First-principles data

We ran r2SCAN+U on O4WY [C2, no. 5] and found that its elastic constant (C11) is 295 GPa, its elastic constant (C12) is 99.8 GPa, its elastic constant (C13) is 136 GPa, its elastic constant (C22) is 239 GPa, its elastic constant (C23) is 103 GPa and its elastic constant (C33) is 277 GPa.
When BaGaSb [P3m1, no. 156] is calculated with r2SCAN+rVV10 and r2SCAN, the elastic constant (C11) is 71.9 GPa, the elastic constant (C12) is 20.8 GPa, the elastic constant (C13) is 29.4 GPa, the elastic constant (C33) is 55.3 GPa, the elastic constant (C44) is 34.3 GPa and the elastic constant (C14) is -16.2 GPa.
We ran r²SCAN on AgCa8In2 [C2/m, no. 12] and found that its elastic constant (C11) is 38.7 GPa, its elastic constant (C12) is 17.7 GPa, its elastic constant (C13) is 15.7 GPa, its elastic constant (C22) is 54.0 GPa, its elastic constant (C23) is 19.6 GPa and its elastic constant (C33) is 41.5 GPa.
When F4KOOs [C2/m, no. 12] is calculated with r²SCAN, the elastic constant (C11) is 39.7 GPa, the elastic constant (C12) is 3.2 GPa, the elastic constant (C13) is 11.1 GPa, the elastic constant (C22) is 358 GPa, the elastic constant (C23) is 23.6 GPa and the elastic constant (C33) is 55.0 GPa.
When Co2PtSe4 [Fd-3m] is calculated with r²SCAN, the elastic constant (C11) is 147 GPa, the elastic constant (C12) is 105 GPa and the elastic constant (C44) is 39.8 GPa.
We ran r2SCAN+U on CoO4Sb [Cmmm, no. 65] and found that its elastic constant (C44) is 137 GPa, its elastic constant (C55) is 148 GPa and its elastic constant (C66) is 52.9 GPa.
We ran r²SCAN on Ba4PtZn3 [Pmm2, no. 25] and found that its elastic constant (C44) is 11.7 GPa, its elastic constant (C55) is 9.5 GPa and its elastic constant (C66) is 3.1 GPa.
When C21H28Cl6O3 [P1] is calculated with r2SCAN+rVV10, the elastic constant (C45) is -0.4 GPa, the elastic constant (C46) is 0.9 GPa and the elastic constant (C56) is 2.9 GPa.
We ran r²SCAN on LiSi [I41/a, no. 88] and found that its elastic constant (C16) is -0.2 GPa.
When HfZr2Ni3PdAs4 [Pm] is calculated with r²SCAN, the elastic constant (C44) is 73.5 GPa, the elastic constant (C55) is 57.6 GPa, the elastic constant (C66) is 75.1 GPa, the elastic constant (C15) is 3.2 GPa, the elastic constant (C25) is -1.7 GPa and the elastic constant (C35) is -16.6 GPa.
We ran r²SCAN on TiCoAl [P-62m] and found that its elastic constant (C11) is 243 GPa, its elastic constant (C12) is 124 GPa, its elastic constant (C13) is 107 GPa, its elastic constant (C33) is 192 GPa and its elastic constant (C44) is 88.4 GPa.
When Nb3O24P6Y [R3, no. 146] is calculated with r²SCAN, the elastic constant (C15) is 1.3 GPa.